DFT results

TlV5S8 in Cm by r²SCAN → shear modulus 40.7 GPa, Young's modulus 101 GPa, Poisson ratio 0.25, density 4.63 g/cm³, hydrostatic bulk modulus 65.3 GPa, universal anisotropy index 0.35 [experiment: TlV5S8 (C2): density 4.9 g/cm³ (measured density)]
Hf (0001) [P6_3/mmc]/ZnGeAs2 (101) [I-42d] by r2SCAN+rVV10 → shortest distance across 2.61 Å, interface dipole 0.20 eV